Computed values

Formula & Symmetry & Functional & ρ$_{ph}$(300 K) along the best-conducting direction (r2SCAN, SOC-corrected where applicable) [μΩ·cm] \\
\hline
orthorhombic Ca$_{2}$PdZn$_{2}$ & Immm, #71 & r²SCAN & 16.41 \\
hexagonal Tc$_{2}$N & P6$_{3}$/mmc, #194 & r²SCAN & 23.18 \\
tetragonal NbGa$_{2}$Al & I4/mmm, #139 & r²SCAN & 15.40 \\